DFT results

Task: estimate the r2SCAN+rVV10 result for (PH4)Cl·3HF (space group P1).
Answer: density 1.70 g/cm³, energy above competing phases 26 meV/atom and cohesive energy 2.96 eV/atom

Q: What does GGA-PBEsol give for SSe2TeZn4 (space group I-4)?
A: The volume is 22.8 Å³ per atom.

Q: What does r²SCAN give for AuBaPuS3 (space group Cmcm)?
A: The magnetisation is 0.39 T.

Task: estimate the r²SCAN result for NbRh5Si (space group P4/mmm).
Answer: interband ε2 (0.5 eV) 71, interband ε2 (0.75 eV) 43, interband ε2 (1 eV) 36, interband ε2 (1.25 eV) 30, interband ε2 (1.5 eV) 26 and interband ε2 (2 eV) 25

Q: What does GGA-PBEsol give for stannite Cu2CdSiTe4 (space group I-42m) (+1% biaxial strain in the (110) plane)?
A: The lowest optical phonon at the zone centre (negative if imaginary) is 42.91 cm⁻¹.

Q: What does r2SCAN+rVV10 with HSE06 band edges give for Pbcn W2C(101) on Cmcm CaPtO3(010) (remark: this method failed a lab check: a barrier's change between two metals on one substrate)?
A: The electron barrier is 0.588 eV and the hole barrier is 2.52 eV.

Task: estimate the r2SCAN+rVV10 with HSE06 band edges result for Sn_In in Ag2In2STe3 (space group C2).
Answer: transition level above valence band (+1/0) 0.90 eV, transition level below conduction band (+1/0) 0.17 eV, transition level above valence band (0/-1) 1.03 eV and transition level below conduction band (0/-1) 0.04 eV

Task: estimate the r2SCAN+rVV10 result for K8H3Cl4F (space group R-3m).
Answer: energy above hull 23 meV/atom, cohesive energy 2.89 eV/atom and density 1.93 g/cm³